{"formula": "IrPTe", "sg": "Pca2_1", "xc": "r²SCAN", "unit cell volume [Å³]": 224.0, "number of formula units Z": 4}
{"formula": "HgPb2S4Sn", "sg": "Pmm2", "xc": "BEEF-vdW", "unit cell volume [Å³]": 208.0, "number of formula units Z": 1}
{"formula": "InLaPt", "sg": "P-62m", "xc": "r²SCAN", "unit cell volume (Z = 3) [Å³]": 216.1}
{"formula": "Fe2Ga", "sg": "Pnma", "xc": "r²SCAN", "unit cell volume [Å³]": 149.3, "number of atoms in the cell": 12}
{"formula": "spinel Na2O4W", "xc": "PBE", "unit cell volume [Å³]": 789.0, "number of atoms in the cell": 56}
{"formula": "Bi2Hf5S13", "sg": "R-3m", "xc": "r2SCAN+rVV10", "unit cell volume (hexagonal axes, 60 atoms) [Å³]": 1400, "volume per atom [Å³]": 23.33}
{"formula": "CdGa4SSb4", "sg": "R3m", "xc": "PBEsol", "unit cell volume (hexagonal axes, Z = 3) [Å³]": 835.2, "volume per atom [Å³]": 27.84}
{"formula": "K3Sb", "sg": "P6_3/mmc", "xc": "r²SCAN", "unit cell volume (8 atoms) [Å³]": 344.1, "volume per atom [Å³]": 43.01}
{"formula": "HfSi2N4", "sg": "P21/m", "xc": "GFN1-xTB (tight binding)", "unit cell volume (14 atoms) [Å³]": 179.6}
{"formula": "BeGa2MgTe5", "sg": "P1", "xc": "r²SCAN", "unit cell volume (Z = 1) [Å³]": 272.2, "volume per atom [Å³]": 30.24}
{"formula": "ZrPtSi2", "sg": "Pmma", "xc": "PBE", "unit cell volume [Å³]": 133.3, "number of formula units Z": 2}
{"formula": "FeNi2ZnN", "sg": "P4/mmm", "xc": "HSE06", "unit cell volume (5 atoms) [Å³]": 54.73, "volume per atom [Å³]": 10.95}
{"formula": "CsF3Fe", "sg": "P4/mmm", "xc": "r²SCAN", "unit cell volume (Z = 1) [Å³]": 77.40}
{"formula": "CuAu-ordered Ga2AsSb", "sg": "P-4m2", "xc": "TPSS", "unit cell volume [Å³]": 105.2, "number of atoms in the cell": 4}
{"formula": "InPbTi6", "sg": "R-3m", "xc": "r²SCAN", "unit cell volume (hexagonal axes, 24 atoms) [Å³]": 442.8, "volume per atom [Å³]": 18.45}
{"formula": "CdSnAs2", "sg": "Pmm2", "xc": "r²SCAN", "unit cell volume (4 atoms) [Å³]": 113.5, "volume per atom [Å³]": 28.37}
{"formula": "C2MoSi", "sg": "P3m1", "xc": "PBE", "unit cell volume [Å³]": 93.32, "number of atoms in the cell": 8}
{"formula": "F3Fe", "sg": "Pmmm", "xc": "r2SCAN+U", "unit cell volume [Å³]": 296.0, "number of atoms in the cell": 20}
{"formula": "NaLi5", "sg": "P-62m", "xc": "r²SCAN", "unit cell volume [Å³]": 143.5, "number of formula units Z": 1}
{"formula": "InAlSbAs", "sg": "P3m1", "xc": "LDA", "unit cell volume (4 atoms) [Å³]": 111.2, "volume per atom [Å³]": 27.79}
{"formula": "Au3Cr", "sg": "Pm-3m", "xc": "r²SCAN", "remark": "not the ground state", "unit cell volume [Å³]": 68.60, "number of atoms in the cell": 4}
{"formula": "Au2MgSe4Si", "sg": "I-42m", "xc": "r²SCAN", "unit cell volume (16 atoms) [Å³]": 395.6}
{"formula": "AgPt3Ti2", "sg": "Pbcm", "xc": "r²SCAN", "unit cell volume (72 atoms) [Å³]": 1138}
{"formula": "As2Ga2ScTa", "sg": "F222", "xc": "PET-OMat-S (machine-learned potential)", "unit cell volume [Å³]": 414.6, "number of formula units Z": 4}
{"formula": "GaLa2O6Sc", "sg": "R-3", "xc": "r²SCAN", "unit cell volume (hexagonal axes) [Å³]": 375.3, "number of atoms in the cell": 30}
{"formula": "GeI2Sr4Te", "sg": "P2/m", "xc": "AM05", "unit cell volume [Å³]": 305.0, "number of formula units Z": 1}
{"formula": "Cd2MgTe5Zn2", "sg": "Imm2", "xc": "PBEsol", "unit cell volume [Å³]": 629.0, "number of atoms in the cell": 20, "volume per atom [Å³]": 31.45}
{"formula": "Mo2Ti", "sg": "Cmme", "xc": "PBEsol", "unit cell volume [Å³]": 187.2, "number of formula units Z": 4}
{"formula": "CuInPd2", "sg": "P-6m2", "xc": "PET-OMAD-S (machine-learned potential)", "unit cell volume (4 atoms) [Å³]": 62.45}
{"formula": "AlInO3", "sg": "R32", "xc": "PBEsol", "unit cell volume (hexagonal axes, Z = 6) [Å³]": 322.6}
{"formula": "ZrNbGa", "sg": "I4/mmm", "xc": "SevenNet-0 (machine-learned potential)", "unit cell volume [Å³]": 231.4, "number of formula units Z": 4, "volume per atom [Å³]": 19.28}
{"formula": "Sr3Ca3Ga4As8", "sg": "C2", "xc": "r2SCAN+D3(BJ)", "unit cell volume [Å³]": 906.9, "number of atoms in the cell": 36}